With r2SCAN+rVV10 shifted to the HSE06 gap, we obtain for C4O8N8Cl4 (P21/c) a theoretical onset energy in excess of the band gap E$_{g}$ of 0.04 eV, an absorption threshold for vertical transitions at α = 10 μm⁻¹ of 3.38 eV, a coefficient of direct absorption for 589 nm light of 0.00 per μm and an ideal solar cell efficiency for a 0.5 μm thick absorber with direct absorption only of 4.0 %.

With r2SCAN+rVV10 shifted to the HSE06 gap, we obtain for rhombohedral cobalt scandium bromide (CoSc$_{7}$Br$_{12}$) (R-3) a theoretical onset energy in excess of the band gap E$_{g}$ of 0.04 eV, an absorption threshold for vertical transitions at α = 10 μm⁻¹ of 0.86 eV, a coefficient of direct absorption for 589 nm light of 18 per μm and an ideal solar cell efficiency for a 0.5 μm thick absorber with direct absorption only of 14.7 %.

Calculations on monoclinic rubidium lead zinc selenide (Rb$_{2}$PbZn$_{2}$Se$_{4}$) (C2/m) with r2SCAN+rVV10 shifted to the HSE06 gap yield a theoretical onset energy in excess of the band gap E$_{g}$ of 0.67 eV, an absorption threshold for vertical transitions at α = 10 μm⁻¹ of 3.40 eV, a coefficient of direct absorption for 589 nm light of 0.00 per μm and an ideal solar cell efficiency for a 0.5 μm thick absorber with direct absorption only of 7.3 %.

With r2SCAN+rVV10 shifted to the HSE06 gap, we obtain for monoclinic cesium scandium protactinium selenide (Cs$_{2}$Sc$_{2}$PaSe$_{6}$) (C2/m) a theoretical onset energy in excess of the band gap E$_{g}$ of 0.03 eV, an absorption threshold for vertical transitions at α = 10 μm⁻¹ of 4.07 eV, a coefficient of direct absorption for 589 nm light of 5.2 per μm and an ideal solar cell efficiency for a 0.5 μm thick absorber with direct absorption only of 20.3 %.

With r2SCAN shifted to the HSE06 gap, we obtain for triclinic ruthenium phosphide (RuP$_{3}$) (P-1) a theoretical onset energy in excess of the band gap E$_{g}$ of 0.29 eV, an absorption threshold for vertical transitions at α = 10 μm⁻¹ of 2.70 eV, a coefficient of direct absorption for 589 nm light of 0.035 per μm and an ideal solar cell efficiency for a 0.5 μm thick absorber with direct absorption only of 15.8 %.

With r2SCAN+U+rVV10 shifted to the HSE06 gap, we obtain for tetragonal potassium manganese chloride (K$_{2}$MnCl$_{5}$) (I4mm) a theoretical onset energy in excess of the band gap E$_{g}$ of 0.31 eV, an absorption threshold for vertical transitions at α = 10 μm⁻¹ of 2.18 eV, a coefficient of direct absorption for 589 nm light of 0.00 per μm and an ideal solar cell efficiency for a 0.5 μm thick absorber with direct absorption only of 16.3 %.

With r2SCAN+rVV10 shifted to the HSE06 gap, we obtain for rhombohedral CdRb$_{2}$GeBr$_{6}$ (R-3) a theoretical onset energy in excess of the band gap E$_{g}$ of 0.77 eV, an absorption threshold for vertical transitions at α = 10 μm⁻¹ of 2.99 eV, a coefficient of direct absorption for 589 nm light of 0.00 per μm and an ideal solar cell efficiency for a 0.5 μm thick absorber with direct absorption only of 3.5 %.

With r2SCAN shifted to the HSE06 gap, we obtain for SmPS (Pnma) (remark: 4f levels left out) a theoretical onset energy in excess of the band gap E$_{g}$ of 0.64 eV, an absorption threshold for vertical transitions at α = 10 μm⁻¹ of 2.79 eV, a coefficient of direct absorption for 589 nm light of 6.1 per μm and an ideal solar cell efficiency for a 0.5 μm thick absorber with direct absorption only of 16.6 %.